First-principles data

r2SCAN gives AuPd$_{15}$Ti$_{4}$ [P4/mmm] a cell volume per atom of 14.9 Å^3/atom. r2SCAN predicts that hexagonal tungsten carbide (at 300 K) (remark: metallic, and in good metals electrons carry most of the heat; the lattice part leaves out scattering by electrons, so may be too high) has a κ$_{e}$ (Wiedemann–Franz, 300 K) of 57 W/m-K, a phonon thermal conductivity of 420 W/m-K, a κ$_{lat}$ without phonon-isotope scattering of 1400 W/m-K, a lattice thermal conductivity at a grain size of 100 nm of 76 W/m-K, a lattice contribution to the thermal diffusivity of 150 mm²/s, a volumetric heat capacity at constant volume of 2.79 MJ/(m³ K) and a C$_{v}$-weighted anharmonic phonon linewidth as % of frequency of 0.044. When it is measured, the thermal conductivity is 1.21 W/(cm K) (simple hexagonal). LDA gives AlSiW$_{6}$ [Pm$\bar{3}$] a N(E) within ~0.2 eV of E$_{F}$ of 0.430 states/eV per atom. r2SCAN gives Ca3PN [Pnma] an rms displacement of Ca along the a axis at 298 K of 0.102 Å, an RMS atomic displacement (Ca, b axis, 298 K) of 0.100 Å, a square root of the c-axis mean-square displacement (MSD) of Ca at 298 K of 0.101 Å, an rms displacement of P along the a axis at 298 K of 0.106 Å, an RMS atomic displacement (P, b axis, 298 K) of 0.100 Å and a square root of the c-axis mean-square displacement (MSD) of P at 298 K of 0.105 Å.